formula, symmetry, system, functional, remark, DOS within ~0.2 eV of E_F [states/eV per atom]
TiAu4Ag, C2/m, -, DFT-HSE06, "doubtful: the cells may differ in a second way, such as a distortion that only some of them made, so their differences needn't come from the stated change", 0.421
HfZrRuZn, I4/mmm, fixed HfNbRuZn cell, DFT-r2SCAN, -, 0.292